HSE predicts that CdHfN$_{2}$ (R$\bar{3}$m) ((0001) biaxial strain, ε = +0.8%) has an atomic volume of 12.7 Å3/atom. r²SCAN gives RbKSiO3 (Ama2) a net spin moment of 0.00 μB per atom. r²SCAN predicts that Ag$_{5}$Sn (C2) has a partial DOS of Ag 4d states at E$_{F}$ per eV and Ag atom of 0.043, a partial DOS of Sn 5s states at E$_{F}$ per eV and Sn atom of 0.075 and a partial DOS of Sn 5p states at E$_{F}$ per eV and Sn atom of 0.44. r²SCAN gives orthorhombic lanthanum tantalate an electron Fröhlich coupling constant of 3.49, an E$_{b}$ (electron polaron) of 254 meV, an electron-polaron mass m$_{pol}$ of 3.4 m_0 and an effective longitudinal optical phonon frequency of 70 meV. HSE gives Cs$_{2}$AgPtO$_{4}$ (Amm2) a calculated minimum vertical gap between the valence and conduction bands of 1.41 eV. GGA-PBEsol gives defect chalcopyrite cadmium thioaluminate (I$\bar{4}$) a heat of formation of -0.98 eV/atom. HSE gives AuGeSb (F$\bar{4}$3m) a calculated bandgap of 0.00 eV. r2SCAN+U predicts that Y$_{2}$CoGeO$_{6}$ (P2$_{1}$/c) (temp. 300 K) has a cubic anharmonic force as a percentage of the harmonic force at classical thermal displacements of 14, a percent of heat-carrying phonon scattering due to four-phonon processes of 6 and a tunnelling contribution as a percentage of thermal conductivity of 8.